First-principles data

α-BaZn2As2 (space group Pnma) by r2SCAN -> mean electronic permittivity 12.49